Calculated properties

Compound & Symmetry & Theory & Computed Eg [eV] \\
\hline
Br4I4Pd3Pt & P21 & an optimally tuned hybrid with spin-orbit coupling & 2.08 \\